DyB3O6 (P21/c, #14)
functional: r2SCAN+rVV10
density: 4.14 g/cm³
energy above competing phases: 136 meV/atom

Li7Cd4Al2P7 (P1, #1)
functional: DFT-r2SCAN
density: 3.52 g/cm³
cohesive energy: 2.96 eV/atom

BaCrO4 (I41/a, #88)
functional: DFT-PBE
density: 4.34 g/cm³
energy above competing phases: 29 meV/atom
cohesive energy: 5.51 eV/atom
experiment: BaCrO4 (Pnma): density = 4.5 g/cm³ (288 K, printed as specific gravity)

La2Cu2O5 (Pbam, #55)
functional: DFT-r2SCAN
density: 7.21 g/cm³
cohesive energy: 5.71 eV/atom

RhAsO4 (I41md)
functional: r2SCAN+rVV10
density: 6.75 g/cm³
energy above competing phases: -15 meV/atom
cohesive energy: 4.56 eV/atom

NaLaRhH6 (F-43m)
functional: r2SCAN+rVV10
density: 4.67 g/cm³
energy above competing phases: -5 meV/atom
cohesive energy: 3.35 eV/atom
states at Fermi level: 0.16 per eV per atom

LiAlO2 (Cccm, #66)
functional: DFT-r2SCAN
density: 3.51 g/cm³
energy above competing phases: 25 meV/atom
cohesive energy: 5.66 eV/atom
experiment: LiAlO2 (γ, P41212): density = 2.55 g/cm³

YCo2 (P63/mmc, #194)
functional: DFT-PBE
density: 7.39 g/cm³
energy above competing phases: 16 meV/atom
cohesive energy: 4.91 eV/atom
states at Fermi level: 1.40 per eV per atom

Ti2MoZn (Fm-3m)
functional: DFT-r2SCAN
density: 6.89 g/cm³
cohesive energy: 4.29 eV/atom
states at Fermi level: 1.01 per eV per atom

CdAs2 (I4122, #98)
functional: DFT-r2SCAN
density: 5.71 g/cm³
energy above competing phases: -31 meV/atom
cohesive energy: 2.42 eV/atom
experiment: density = 5.88 g/cm³ (tetragonal)

ZrO2 (I4/mmm)
functional: DFT-PBE
density: 3.03 g/cm³
energy above competing phases: 124 meV/atom
cohesive energy: 7.44 eV/atom
experiment: ZrO2 (phase not stated): density = 5850 kg/m³, cohesive energy = 7.573 eV per atom (heats of formation)

TaMnP (Pnma, #62)
functional: DFT-r2SCAN
density: 11.16 g/cm³
energy above competing phases: -57 meV/atom
cohesive energy: 5.64 eV/atom
states at Fermi level: 0.49 per eV per atom

BiPoF (P3m1)
functional: r2SCAN+rVV10
density: 9.36 g/cm³
energy above competing phases: 122 meV/atom
cohesive energy: 3.11 eV/atom

SrVHO2 (P4/mmm, #123)
functional: r2SCAN+rVV10
density: 5.09 g/cm³
cohesive energy: 5.32 eV/atom

CaCuP (P63/mmc, #194)
functional: DFT-r2SCAN
density: 4.07 g/cm³
energy above competing phases: -133 meV/atom
cohesive energy: 4.12 eV/atom

PbCO3 (R3m, #160)
functional: DFT-r2SCAN
density: 6.74 g/cm³
energy above competing phases: 15 meV/atom
cohesive energy: 5.27 eV/atom
experiment: PbCO3 (Pnma): cohesive energy = 2358.3 kJ/mol (298 K); PbCO3 (cerussite, Pnma): density = 6.6 g/cm³ (average for mineral)